Calculated properties

At the r2SCAN+rVV10 with HSE06 band edges level, Cs_Ac in monoclinic ZrAc₂Cs₂Se₆ (C2/m) (remark: further charges may be stable) shows a zero-phonon energy for electron capture at a centre of charge 0 of 1.56 eV, a relaxation energy E_rel (electron capture, initial charge 0) of 1.20 eV, a mean energy of the phonons coupled to electron capture by a center of charge 0 of 23 meV, a S (Huang–Rhys, lower bound) for e⁻ capture at q = 0 of 52.4 and a classical CC-diagram barrier to nonradiative electron trapping by a defect of charge 0 of 0.03 eV.
According to r2SCAN+rVV10 with HSE06 band edges, Ag_Cd in hexagonal CdS (P6₃mc) (site 2b at 1/3 2/3 0.25, in the growth that favours it most) (remark: further charges may be stable) has an E_form (EF at midgap) of 0.70 eV.
At the r2SCAN meta-GGA level, Mg3Au (P-3c1) shows an interband ε2 at 0.5 eV of 53, an interband ε2 at 0.75 eV of 36, an interband ε2 at 1 eV of 31, an interband ε2 at 1.25 eV of 33, an interband ε2 at 1.5 eV of 36 and an interband ε2 at 2 eV of 22.
At the r2SCAN+U and HSE06 level, orthorhombic Cr₃BO₆ (Pnma) shows a high-frequency dielectric constant of 4.53, an ionic dielectric constant of 4.29, an index of refraction of 2.13, a birefringence Δn of 0.053, a R (below Eg) of 0.130 and an electronic polarizability αe of 11.9 Å³ per formula unit.
At the r2SCAN meta-GGA level, triclinic AlAg₂AsS₄ (P1) shows a CBM effective mass of 1.10 m_0.
At the r2SCAN+rVV10 level, amorphous 83SnO₂·17Al₂O₃ (remark: a learned potential made the glass) shows a mean Born charge of Al of 2.97 e, a mean Born charge of O of -2.02 e and a mean Born charge of Sn of 4.08 e.
According to HSE06 hybrid DFT, Cr_Li in rhombohedral ordered LiTa₀.₂₅Nb₀.₇₅O₃ (R3) (site 3a at 0 0 0.5) (remark: further charges may be stable) has a trap level Et − Ev (+5/+4) of 0.77 eV, a trap depth Ec − Et (+5/+4) of 4.34 eV, a trap level Et − Ev (+4/+3) of 0.92 eV, a trap depth Ec − Et (+4/+3) of 4.19 eV, a trap level Et − Ev (+3/+2) of 1.51 eV and a trap depth Ec − Et (+3/+2) of 3.61 eV.
According to r2SCAN meta-GGA, monoclinic Zr₂CdNaF₁₁ (C2/m) has an energy above the convex hull of 12 meV atom⁻¹, a cohesive energy of 5.16 eV per atom and a ρ of 3.80 g cm⁻³.
At the r2SCAN+rVV10 level, Na(110) grown on PdSi(101) shows a work of interfacial separation of 1.47 J m⁻², a minimum distance across the interface d_min of 2.92 Å and a work function of Na minus that of PdSi of -1.89 eV.
At the HSE06 hybrid DFT level, interstitial N in amorphous La2Si2O7 (remark: this method missed its lab check; a learned potential made the glass) shows a σ of the vertical level E − EV over sites, q = -3 → -2 of 0.61 eV.
At the optB88-vdW level, tetragonal AlPt₅Si (P4/mmm) shows an electronic density of states near the Fermi level (within about 0.2 eV) of 0.483 states/eV per atom.
According to r2SCAN+rVV10, CaY4Te5 (I4/m) has a bulk modulus of 63 GPa.
According to DFT (PBEsol), orthorhombic Mn₃C₄ (Immm) has a calculated energy band gap of 0.0 eV.
At the r2SCAN shifted to the HSE06 gap level, tetragonal TiCu₄Se₄ (I4̄2m) shows a calculated optical absorption onset relative to Eg of 0.37 eV, a direct-transition absorption onset at α = 10 × 10⁴ cm⁻¹ of 2.48 eV, an optical absorption coefficient for vertical transitions at a wavelength of 589 nm of 0.00 per μm and a photovoltaic efficiency limit of a 0.5 μm film from direct optical transitions of 10.9 %.
According to r2SCAN meta-GGA, tetragonal Li₆Si₂O₇ (P4̄2₁m) has a square root of the c-axis mean-square displacement (MSD) of Li at 298 K of 0.126 Å, a r.m.s. amplitude of thermal vibration of Li transverse to the c-axis at T = 298 K of 0.108 Å, a square root of the c-axis mean-square displacement (MSD) of Si at 298 K of 0.066 Å, a r.m.s. amplitude of thermal vibration of Si transverse to the c-axis at T = 298 K of 0.065 Å, a square root of the c-axis mean-square displacement (MSD) of O at 298 K of 0.089 Å and a r.m.s. amplitude of thermal vibration of O transverse to the c-axis at T = 298 K of 0.096 Å.
According to r2SCAN meta-GGA, orthorhombic Ir₅Rh₆Ni (Cmmm) has a real part of the dielectric function at 633 nm of -33 and an ε2 at 633 nm of 37.
At the r2SCAN+U+rVV10 level, trigonal VRbSbI₆ (P312) shows a Vzz(Rb) of -1.66 ×10²¹ V/m², a η of the EFG at Rb of 0.00, a Rb quadrupolar coupling magnitude of 5.36 MHz, a frequency of the uppermost Rb NQR line of 2.68 MHz, a Vzz(V) of 0.121 ×10²¹ V/m² and a η of the EFG at V of 0.03.
At the HSE06 hybrid DFT level, N substituting for O (site 1 of 3) in YGaO3 (C2/c) (1 in 24) shows a calculated maximum gap around the Fermi energy of 2.578 eV, a calculated HOMO-LUMO energy gap ΔEHL of 2.578 eV, a total magnetization of the cell of 1 μ_B and a maximum spin magnetic moment on a single atom of 0.665 μ_B.
According to r2SCAN meta-GGA, the tetragonal IrCo (101) surface (I4₁/amd) (terminated by Co over Ir) has a perpendicular relaxation of the outermost cobalt atoms away from the slab's central plane of -0.16 Å.
At the r2SCAN meta-GGA level, monoclinic InNaAs₂O₇ (C2/c) shows a mean Na Bader volume of 9.0 Å³, a mean In Bader volume of 11.4 Å³, a mean As Bader volume of 7.8 Å³ and a mean O Bader volume of 15.8 Å³.
At the r2SCAN meta-GGA level, tetragonal Zn₂NaBO₄ (I4̄2m) shows a mean Na Bader volume of 7.5 Å³, a mean Zn Bader volume of 10.3 Å³, a mean B Bader volume of 1.2 Å³ and a mean O Bader volume of 12.6 Å³.
According to r2SCAN meta-GGA, cubic CaSiO3 perovskite (Pm-3m) has a mean energy of the longitudinal polar phonons of 94 meV.
According to r2SCAN meta-GGA, ZnP3 (Pmmn) has a colour parameter L* of 63, an a* coordinate in CIELAB color space of 13, a b* (CIELAB color) of -2 and a metric chroma C*ab of 13.
At the HSE06+SOC level, rhombohedral ordered Cd₀.₅Zn₀.₅Se₀.₅S₀.₅ (R3m) shows a Seebeck coefficient at zero doping and 900 K with 1/τ(E) ∝ DOS(E) of -841 μV K⁻¹.